First-principles data

1. Ta3NbV8 (P3m1): r2SCAN energy above hull 0.0 meV/atom, cohesive energy 5.76 eV/atom, states at Fermi level 0.80 per eV per atom, unenhanced Sommerfeld coefficient 22.6 mJ/(mol K²), density 9.66 g/cm³, formation energy with spin-orbit coupling -0.120 eV/atom
2. Ba6P2Br3Cl (C2/m): r²SCAN+rVV10 energy above hull 18 meV/atom, cohesive energy 4.11 eV/atom, states at Fermi level 0.36 per eV per atom, unenhanced Sommerfeld coefficient 10.1 mJ/(mol K²), density 4.58 g/cm³
3. La2YNi4Ga2 (C2/m): r2SCAN energy above hull 45 meV/atom, cohesive energy 4.52 eV/atom, states at Fermi level 0.61 per eV per atom, unenhanced Sommerfeld coefficient 12.87 mJ/(mol K²), density 7.23 g/cm³
4. CaIrGaSn (C2/m): r2SCAN energy above hull 17 meV/atom, cohesive energy 4.47 eV/atom, states at Fermi level 0.41 per eV per atom, unenhanced Sommerfeld coefficient 3.88 mJ/(mol K²), density 8.38 g/cm³, formation energy with spin-orbit coupling -0.636 eV/atom
5. Nb2Mn3Ir (P63/mmc): r2SCAN energy above hull 5 meV/atom, cohesive energy 5.24 eV/atom, states at Fermi level 0.64 per eV per atom, unenhanced Sommerfeld coefficient 9.06 mJ/(mol K²), density 10.1 g/cm³, formation energy with spin-orbit coupling -0.298 eV/atom
6. V6GaAs (Pm-3): r2SCAN energy above hull 26 meV/atom, cohesive energy 4.59 eV/atom, states at Fermi level 1.28 per eV per atom, unenhanced Sommerfeld coefficient 24.08 mJ/(mol K²), density 7.05 g/cm³
7. Mg2RhIr5B2 (P4/mbm): r2SCAN energy above hull 51 meV/atom, cohesive energy 6.05 eV/atom, states at Fermi level 0.53 per eV per atom, unenhanced Sommerfeld coefficient 12.4 mJ/(mol K²), density 14.26 g/cm³, formation energy with spin-orbit coupling -0.350 eV/atom
8. EuNi2Ge2 (I4/mmm): r2SCAN energy above hull 0.0 meV/atom, cohesive energy 4.45 eV/atom, states at Fermi level 0.84 per eV per atom, unenhanced Sommerfeld coefficient 9.95 mJ/(mol K²), density 8.16 g/cm³
9. Y2Fe2Ge2C (C2/m): r2SCAN energy above hull 0.0 meV/atom, cohesive energy 5.29 eV/atom, states at Fermi level 0.29 per eV per atom, unenhanced Sommerfeld coefficient 4.69 mJ/(mol K²), density 6.38 g/cm³
10. Sc4Zn2Al5 (P2/m): r2SCAN energy above hull 91 meV/atom, cohesive energy 3.77 eV/atom, states at Fermi level 0.64 per eV per atom, unenhanced Sommerfeld coefficient 16.5 mJ/(mol K²), density 3.65 g/cm³
11. Gd6Co2Ga (Immm): r2SCAN energy above hull 9 meV/atom, cohesive energy 4.24 eV/atom, states at Fermi level 0.55 per eV per atom, unenhanced Sommerfeld coefficient 11.70 mJ/(mol K²), density 8.22 g/cm³
12. Ba3Pd4Al4 (Cmcm): r2SCAN energy above hull 3 meV/atom, cohesive energy 4.04 eV/atom, states at Fermi level 0.52 per eV per atom, unenhanced Sommerfeld coefficient 13.4 mJ/(mol K²), density 5.86 g/cm³
13. BaPt2CuZn4 (R-3m): r2SCAN energy above hull 92 meV/atom, cohesive energy 3.33 eV/atom, states at Fermi level 0.53 per eV per atom, unenhanced Sommerfeld coefficient 10.00 mJ/(mol K²), density 9.56 g/cm³, formation energy with spin-orbit coupling -0.417 eV/atom
14. Sr3IrSb3 (C2/m): r²SCAN+rVV10 energy above hull 106 meV/atom, cohesive energy 4.03 eV/atom, states at Fermi level 0.46 per eV per atom, unenhanced Sommerfeld coefficient 7.56 mJ/(mol K²), density 6.46 g/cm³, formation energy with spin-orbit coupling -0.913 eV/atom
15. Ca2Pd7Si4 (Pmn21): r2SCAN energy above hull 0.0 meV/atom, cohesive energy 4.77 eV/atom, states at Fermi level 0.33 per eV per atom, unenhanced Sommerfeld coefficient 10.1 mJ/(mol K²), density 7.14 g/cm³
16. Sc2Pt4InGe (Amm2): r2SCAN energy above hull 77 meV/atom, cohesive energy 5.61 eV/atom, states at Fermi level 0.32 per eV per atom, unenhanced Sommerfeld coefficient 6.08 mJ/(mol K²), density 12.5 g/cm³, formation energy with spin-orbit coupling -0.946 eV/atom
17. Sr2MgAg3Sb4 (P-4m2): r²SCAN+rVV10 energy above hull 51 meV/atom, cohesive energy 3.21 eV/atom, states at Fermi level 0.11 per eV per atom, unenhanced Sommerfeld coefficient 2.7 mJ/(mol K²), density 6.36 g/cm³, formation energy with spin-orbit coupling -0.574 eV/atom
18. La2MgPt3Ga4 (P-4m2): r2SCAN energy above hull 40 meV/atom, cohesive energy 4.75 eV/atom, states at Fermi level 0.54 per eV per atom, unenhanced Sommerfeld coefficient 12.8 mJ/(mol K²), density 9.64 g/cm³, formation energy with spin-orbit coupling -0.945 eV/atom
19. Fe14AlSi (P4/mmm): r2SCAN energy above hull 11 meV/atom, cohesive energy 4.70 eV/atom, states at Fermi level 0.53 per eV per atom, unenhanced Sommerfeld coefficient 20.0 mJ/(mol K²), density 7.41 g/cm³
20. Sc3AlGe2 (Immm): r2SCAN energy above hull 38 meV/atom, cohesive energy 4.71 eV/atom, states at Fermi level 0.57 per eV per atom, unenhanced Sommerfeld coefficient 8.10 mJ/(mol K²), density 4.42 g/cm³
21. MnCuAuZn (F-43m): r2SCAN energy above hull 74 meV/atom, cohesive energy 3.16 eV/atom, states at Fermi level 0.35 per eV per atom, unenhanced Sommerfeld coefficient 3.36 mJ/(mol K²), density 11.06 g/cm³, formation energy with spin-orbit coupling -0.169 eV/atom
22. VMn4Co10Ge5 (R-3m): r2SCAN energy above hull 0.0 meV/atom, cohesive energy 4.49 eV/atom, states at Fermi level 0.26 per eV per atom, unenhanced Sommerfeld coefficient 12.2 mJ/(mol K²), density 8.78 g/cm³
23. Co3Rh2Se8 (C2/m): r2SCAN energy above hull 36 meV/atom, cohesive energy 3.87 eV/atom, states at Fermi level 0.32 per eV per atom, unenhanced Sommerfeld coefficient 9.9 mJ/(mol K²), density 7.07 g/cm³
24. V4Ru5Ir (C2/m): r2SCAN energy above hull 33 meV/atom, cohesive energy 6.05 eV/atom, states at Fermi level 0.65 per eV per atom, unenhanced Sommerfeld coefficient 15.2 mJ/(mol K²), density 11.07 g/cm³, formation energy with spin-orbit coupling -0.321 eV/atom
25. LaSc5Sb6 (C2/m): r²SCAN+rVV10 energy above hull 34 meV/atom, cohesive energy 4.67 eV/atom, states at Fermi level 0.14 per eV per atom, unenhanced Sommerfeld coefficient 4.0 mJ/(mol K²), density 5.66 g/cm³, formation energy with spin-orbit coupling -1.162 eV/atom
26. Na3Mn2Cl8 (C2/m): r²SCAN+U+rVV10 energy above hull 56 meV/atom, states at Fermi level 0.53 per eV per atom, unenhanced Sommerfeld coefficient 16.2 mJ/(mol K²), density 2.56 g/cm³
27. BaSrMnZn2As2O2 (I4mm): r2SCAN energy above hull 25 meV/atom, cohesive energy 3.94 eV/atom, states at Fermi level 0.06 per eV per atom, unenhanced Sommerfeld coefficient 1.17 mJ/(mol K²), density 5.90 g/cm³
28. Sc2Mg3AgAu2 (P-4m2): r2SCAN energy above hull 56 meV/atom, cohesive energy 3.36 eV/atom, states at Fermi level 0.50 per eV per atom, unenhanced Sommerfeld coefficient 9.36 mJ/(mol K²), density 7.31 g/cm³, formation energy with spin-orbit coupling -0.515 eV/atom
29. Ca2Co5B4 (Fmmm): r2SCAN energy above hull 33 meV/atom, cohesive energy 5.06 eV/atom, states at Fermi level 0.51 per eV per atom, unenhanced Sommerfeld coefficient 13.1 mJ/(mol K²), density 5.63 g/cm³
30. TiNi3Zn2 (P-3m1): r2SCAN energy above hull 16 meV/atom, cohesive energy 3.94 eV/atom, states at Fermi level 0.53 per eV per atom, unenhanced Sommerfeld coefficient 7.56 mJ/(mol K²), density 8.14 g/cm³
31. MgTiPt2Bi2 (I-42d): r2SCAN energy above hull 4 meV/atom, cohesive energy 4.36 eV/atom, states at Fermi level 0.03 per eV per atom, unenhanced Sommerfeld coefficient 0.48 mJ/(mol K²), density 11.18 g/cm³, formation energy with spin-orbit coupling -0.576 eV/atom
32. LaNiRhP2 (P4/nmm): r2SCAN energy above hull 30 meV/atom, cohesive energy 5.29 eV/atom, states at Fermi level 0.47 per eV per atom, unenhanced Sommerfeld coefficient 5.55 mJ/(mol K²), density 7.34 g/cm³